{"formula": "NiCo2S4", "sg": "Fd-3m", "xc": "r²SCAN", "calculated energy band gap [eV]": 0.00, "measured": "band gap = 0 eV (spinel, metallic, no gap)"}
{"formula": "monoclinic Cs₃Y₂ZrTe₆", "sg": "C2/m", "xc": "r2SCAN+rVV10", "calculated energy band gap [eV]": 0.00}
{"formula": "Rb2Na2CdP2", "sg": "R-3m", "xc": "HSE", "calculated energy band gap [eV]": 1.42}
{"formula": "orthorhombic pentacopper silicide", "sg": "Cmmm", "xc": "r²SCAN", "calculated energy band gap [eV]": 0.00}
{"formula": "rhombohedral CaLaAsS", "sg": "R3m", "xc": "DD-RSH-CAM+SOC", "calculated energy band gap [eV]": 1.20}
{"formula": "Cs2KNp3O12", "sg": "R-3m", "xc": "HSE", "calculated energy band gap [eV]": 2.75}
{"formula": "hexagonal IrPdGe", "sg": "P6̄2m", "xc": "HSE", "calculated energy band gap [eV]": 0.00}
{"formula": "tetragonal vanadyl molybdate", "sg": "P4/n", "case": "at the r2SCAN+U+rVV10 geometry", "xc": "PBEsol with its own U and V", "calculated energy band gap [eV]": 3.79, "measured": "optical gap = 0.9 eV (direct allowed plot, lower of two edges, photoacoustic spectroscopy)"}